Simulation summary

r2SCAN+rVV10 gives Ba2ZnSnS5 (space group Cmc21) an electrons per atom (filled shells, Sn 5p) of 2.0, an electrons per atom (filled shells, S 3p) of 5.1 and a band centre from the valence band top (filled shells, S 3p) of -1.78 eV.

r2SCAN+rVV10 gives C12H34N2Nd2O26P4 (space group P-1) an electrons per atom (filled shells, C 2p) of 2.7, a band centre from the valence band top (filled shells, C 2p) of -4.86 eV, an electrons per atom (filled shells, P 3p) of 1.3, a band centre from the valence band top (filled shells, P 3p) of -5.07 eV, an electrons per atom (filled shells, O 2p) of 4.9 and a band centre from the valence band top (filled shells, O 2p) of -3.02 eV.

r2SCAN+rVV10 predicts that C12H10Cl2HgN2 (space group P-1) has an electrons per atom (filled shells, N 2p) of 3.6, a band centre from the valence band top (filled shells, N 2p) of -4.53 eV, an electrons per atom (filled shells, H 1s) of 0.7, a band centre from the valence band top (filled shells, H 1s) of -5.72 eV, an electrons per atom (filled shells, Hg 5d) of 10 and a band centre from the valence band top (filled shells, Hg 5d) of -5.23 eV.

r²SCAN predicts that Pt3AuB (space group C2/m) has an electrons per atom (filled shells, Pt 5d) of 8.9, a band centre from the Fermi level (filled shells, Pt 5d) of -3.55 eV, an electrons per atom (filled shells, Au 5d) of 9.7, a band centre from the Fermi level (filled shells, Au 5d) of -3.96 eV, an electrons per atom (filled shells, B 2p) of 2.4 and a band centre from the Fermi level (filled shells, B 2p) of -5.56 eV.

r²SCAN gives SrPdIn2Sn (space group I4mm) an electrons per atom (filled shells, Sn 5s) of 1.5, a band centre from the Fermi level (filled shells, Sn 5s) of -7.27 eV, an electrons per atom (filled shells, Sn 5p) of 3.1 and a band centre from the Fermi level (filled shells, Sn 5p) of -2.39 eV.

r²SCAN gives CoAgSn4 (space group C2/c) an electrons per atom (filled shells, Sn 5p) of 2.5 and a band centre from the Fermi level (filled shells, Sn 5p) of -3.35 eV.

r²SCAN gives SrPF (space group Cmcm) an electrons per atom (filled shells, P 3p) of 3.8, a band centre from the Fermi level (filled shells, P 3p) of -3.10 eV, an electrons per atom (filled shells, F 2p) of 5.8 and a band centre from the Fermi level (filled shells, F 2p) of -6.04 eV.

r²SCAN predicts that CaPtGa4 (space group Cmcm) has an electrons per atom (filled shells, Pt 5d) of 9.0, a band centre from the Fermi level (filled shells, Pt 5d) of -4.05 eV, an electrons per atom (filled shells, Ga 4s) of 1.2, a band centre from the Fermi level (filled shells, Ga 4s) of -6.23 eV, an electrons per atom (filled shells, Ga 4p) of 2.2 and a band centre from the Fermi level (filled shells, Ga 4p) of -3.44 eV.